Simulation summary

Crystal & Symmetry & Theory & E_form [eV per atom] \\
\hline
SrS3 (strontium sulfide) & Aea2 & r2SCAN+rVV10 & -1.22 \\